DFT results

ZrOsSi (P-62m); HSE06 hybrid DFT; unit cell volume (Z = 3) 141.8 Å³
Fr4K2I3Cl3 (P-3m1); PET-MAD-S 1.6 (machine-learned potential); unit cell volume 560.8 Å³; number of atoms in the cell 12
LiF; DFT (PBE); unit cell volume 66.89 Å³; number of formula units Z 4; volume per atom 8.361 Å³
La19Ni11O40 (P1); r2SCAN+U; unit cell volume (70 atoms) 947.8 Å³; volume per atom 13.54 Å³
Pt(PO4)(OH) (P-1); r2SCAN meta-GGA; unit cell volume 168.5 Å³; number of formula units Z 2
Ga3Al2P4Sb (Cm); PET-OMat-S (machine-learned potential); unit cell volume 448.4 Å³; number of atoms in the cell 20
Ta3Sn (Pm-3n); MACE-MPA-0 (machine-learned potential); unit cell volume 148.7 Å³; number of formula units Z 2
Ta2MoSi6 (I4/mmm); MACE-MPA-0 (machine-learned potential); unit cell volume 254.2 Å³; number of atoms in the cell 18; volume per atom 14.12 Å³